When Ta3W2Mo (Cmmm) (+1% biaxial strain in the (100) plane) is calculated with r2SCAN, the maximum distance from W to its first-shell neighbors is 2.826 Å and the out-of-plane strain ε⊥ for the (100) orientation is -1.298 %.